Computed values

Formula	Space group	Theory	N_4d(E_F) of Zr in states/(eV·Zr atom)	N_3d(E_F) of Ni in states/(eV·Ni atom)	N_3p(E_F) of Al in states/(eV·Al atom)
Zr2NiAl5	Pbam	r2SCAN meta-GGA	0.62	0.51	0.13